Calculated properties

Within DFT-r2SCAN, the (101) surface of La2HfO5 [Pnma] is found to have a surface energy of 0.99 J/m². Within DFT-PBEsol, the (100) surface of SrPd4Bi2 [P42/mnm] (12.3 Å film) is found to have a surface energy of 0.77 J/m². Within DFT-r2SCAN, the (111) surface of orthorhombic PtSi [Pnma] is found to have a surface energy of 1.36 J/m². Within r2SCAN+rVV10, the (110) surface of NiSi [Pmmn] (8.8 Å film) (remark: doubtful: it includes the strain energy of another functional's geometry) is found to have a surface energy of 1.28 J/m². The (110) surface of Ni4Si [I4/m] (7.7 Å film) was studied in PET-OMAD-S (machine-learned potential), where its surface energy equals 2.64 J/m². Within r2SCAN+D4, a (11-20) slab of CsO3Br [R3m] (6.4 Å slab) is found to have a surface energy of 0.26 J/m². Within r2SCAN+rVV10, a (201) slab of BiAg3Se4 [C2/m] is found to have a surface energy of 0.58 J/m². A (11-20) slab of Al2Ta3ZrC2 [P3m1] (6.2 Å slab) was studied in r2SCAN+SOC (remark: doubtful: it includes the strain energy of another functional's geometry), where its surface energy equals 2.65 J/m². Within r2SCAN+rVV10, a (230) slab of wurtzite-stannite SnHgAg2S4 is found to have a surface energy of 0.39 J/m². Within r2SCAN+rVV10, a (100) slab of VF5 [Pnma] (2 F (out of VF2) termination above half a layer of F, half a layer of F, V, V (out of VF2), F, 3 F, 3 F, F, VF2, V and 4 F) is found to have a surface energy of 0.13 J/m². A (10-10) slab of AlZnEr [P63/mmc] (ZnAl termination above 2 Er) was studied in DFT-r2SCAN, where its surface energy equals 1.71 J/m². The (110) surface of Mn2RuSi [F-43m] (ending in Mn2RuSi over Mn2RuSi) was studied in DFT-r2SCAN, where its surface energy equals 1.77 J/m².